DFT results

* FeSbO₄ (I4₁md, tetragonal): PBE, unrelaxed mean altermagnetic splitting in PBE 0.198 eV, largest altermagnetic splitting in PBE 0.88 eV, largest site moment in PBE 3.63 μB